| formula | symmetry | functional | result |
|---|---|---|---|
| Hf2ZrIr | No. 123 | r²SCAN | asymmetry parameter η of the Hf EFG tensor 0.00; Vzz(Zr) 4.74 ×10²¹ V/m²; asymmetry parameter η of the Zr EFG tensor 0.00 |
| Au2HfIn | P4/mmm | r²SCAN | asymmetry parameter η of the Hf EFG tensor 0.00; Vzz(In) -3.55 ×10²¹ V/m²; asymmetry parameter η of the In EFG tensor 0.00 |
| YScC | No. 156 | r2SCAN+rVV10 | asymmetry parameter η of the C EFG tensor 0.00 |
| PuPtIn | No. 189 | r²SCAN | asymmetry parameter η of the In EFG tensor 0.47 |
| Sc(BH4)3 | No. 226 | r²SCAN | asymmetry parameter η of the H EFG tensor 0.22; magnitude of the H quadrupole coupling constant 0.119 MHz; maximum hydrogen nuclear quadrupole resonance (NQR) frequency 0.096 MHz |
| Ba4CaTa3O12 | No. 229 | r²SCAN | asymmetry parameter η of the Ta EFG tensor 0.00; magnitude of the Ta quadrupole coupling constant 4403 MHz; maximum tantalum nuclear quadrupole resonance (NQR) frequency 943 MHz |
| TlHgVO5 | No. 15 | r²SCAN | asymmetry parameter η of the Tl EFG tensor 0.28; Vzz(V) 1.25 ×10²¹ V/m²; asymmetry parameter η of the V EFG tensor 0.60; magnitude of the V quadrupole coupling constant 1.57 MHz; maximum vanadium nuclear quadrupole resonance (NQR) frequency 0.325 MHz |
| Rb2LiRh3F12 | R-3m | r²SCAN | asymmetry parameter η of the Rh EFG tensor 0.12 |
| MoIr2Zn | No. 123 | r²SCAN | asymmetry parameter η of the Mo EFG tensor 0.00; Vzz(Zn) -0.72 ×10²¹ V/m²; asymmetry parameter η of the Zn EFG tensor 0.00 |
| MnIrBr6 | No. 162 | r2SCAN+U+rVV10 | asymmetry parameter η of the Mn EFG tensor 0.00; Vzz(Br) 37.7 ×10²¹ V/m²; asymmetry parameter η of the Br EFG tensor 0.81 |
| Mo2FePt | No. 123 | r²SCAN | asymmetry parameter η of the Mo EFG tensor 0.00; Vzz(Fe) -2.27 ×10²¹ V/m²; asymmetry parameter η of the Fe EFG tensor 0.00 |
| YNi4Sn12 | No. 204 | r²SCAN | asymmetry parameter η of the Sn EFG tensor 0.66 |
| Ba2Ni2Ge | No. 166 | r2SCAN+rVV10 | asymmetry parameter η of the Ni EFG tensor 0.00 |
| Ni3FeSe4 | No. 215 | r²SCAN | asymmetry parameter η of the Se EFG tensor 0.00 |
| HfZr2Ir2In3 | Amm2 | r²SCAN | asymmetry parameter η of the Hf EFG tensor 0.28; Vzz(Zr) 10.6 ×10²¹ V/m²; asymmetry parameter η of the Zr EFG tensor 0.28 |
| TaIr3In2 | No. 123 | r²SCAN | asymmetry parameter η of the Ta EFG tensor 0.00; Vzz(In) -4.28 ×10²¹ V/m²; asymmetry parameter η of the In EFG tensor 0.00 |
| Rb4CaU3O12 | No. 229 | r²SCAN | asymmetry parameter η of the U EFG tensor 0.00 |
| Ba8AsN2 | C2/m | r2SCAN+rVV10 | asymmetry parameter η of the As EFG tensor 0.49; asymmetry parameter η of the N EFG tensor 0.14 |